Compound, Space group, Theory, Fermi-level density of states [per eV per atom]
LaNi5Sn2, "Immm, orthorhombic", r2SCAN meta-GGA, 0.86
ScZrFe4, "F-43m, cubic", r2SCAN meta-GGA, 0.34
Sr2CuAs2, "C2/m, monoclinic", r²SCAN+rVV10, 0.036
Ag2GaSn, "P21/m, monoclinic", r2SCAN meta-GGA, 0.30
Sr2Ir3CuGe4, "P-4m2, tetragonal", r2SCAN meta-GGA, 0.53
rock-salt TiC, "Fm-3m, cubic", r2SCAN meta-GGA, 0.12
Pd6As, "P4/mmm, tetragonal", r2SCAN meta-GGA, 0.57
Ca4Au5Ga3, "Cm, monoclinic", r2SCAN meta-GGA, 0.41
Sr2CuZn4Ga3, P-4m2, r2SCAN meta-GGA, 0.40
In5Al, "P4/mmm, tetragonal", r2SCAN meta-GGA, 0.42
Lu3As2Se, "P-3m1, trigonal", r2SCAN meta-GGA, 0.22
YRh5Sn2, "Immm, orthorhombic", r2SCAN meta-GGA, 0.87
Pt2Bi2Te, "P21/m, monoclinic", r²SCAN+rVV10, 0.45
Cu2AlTeSe2, "Cmc21, orthorhombic", r2SCAN meta-GGA, 0.52
TbMo6Se8, "R-3, rhombohedral", r2SCAN meta-GGA, 0.51
Ca4RhAg, "C2/c, monoclinic", r2SCAN meta-GGA, 0.55
NaLi3Ge2, "Pnma, orthorhombic", r2SCAN meta-GGA, 0.17
Zr2Ru5Si2Sb, "P4/mbm, tetragonal", r2SCAN meta-GGA, 0.32
ZrTaCu2Ge4, "P4mm, tetragonal", r2SCAN meta-GGA, 0.17
Sr2MgIn3, Cm, r2SCAN meta-GGA, 0.36
Ti6CuGa2, "P-62m, hexagonal", r2SCAN meta-GGA, 0.67
Ni6Ga5, "C2/m, monoclinic", r2SCAN meta-GGA, 0.45
Y3PtSi3, "Imm2, orthorhombic", r2SCAN meta-GGA, 0.62
Sc2MgC, "R-3m, rhombohedral", r2SCAN meta-GGA, 0.36
Hf5TiIn6, "Immm, orthorhombic", r2SCAN meta-GGA, 0.59
La2Ir3AgSn4, "P-4m2, tetragonal", r2SCAN meta-GGA, 0.52
Zr4In2BN, P-3m1, r2SCAN meta-GGA, 0.38
CeFe2Si2, "I4/mmm, tetragonal", r2SCAN meta-GGA, 0.53
La6Zn2In, "Immm, orthorhombic", r2SCAN meta-GGA, 1.15
NbMnRuSn, "F-43m, cubic", r2SCAN meta-GGA, 0.53
Hf2TaAg, P4/mmm, r2SCAN meta-GGA, 0.64
La6Co3Ga, "P21/m, monoclinic", r2SCAN meta-GGA, 0.79